Calculated properties

monoclinic Ni3NbP4O16 [Pm, #6] was studied in HSE06, where its computed smallest direct gap equals 0.15 eV.

Within HSE06, tetragonal Al2Os2RuGe3 [P-4n2, #118] is found to have a computed smallest direct gap of 1.07 eV, a density of 10.67 g cm⁻³ and a formation energy with respect to competing phases of 40 meV per atom.

Within HSE06, AgIn5S8 [F-43m] is found to have a computed smallest direct gap of 1.06 eV.

Within HSE06, monoclinic CuZnS2O8 [C2/m, #12] is found to have a computed smallest direct gap of 3.56 eV.

Within HSE06, RaScF5 [Cmcm] is found to have a computed smallest direct gap of 7.68 eV, a computed band gap including spin-orbit coupling of 7.59 eV and a computed direct band gap with SOC of 7.59 eV.

Within HSE06, tetragonal lead tetrafluoride [I4/mmm, #139] is found to have a computed smallest direct gap of 4.33 eV.

C8H10FNO4 [C2] was studied in r2SCAN+rVV10, where its computed smallest direct gap equals 5.04 eV.

Within HSE06, cubic MoAlF6 [Fm-3m, #225] is found to have a computed smallest direct gap of 4.60 eV.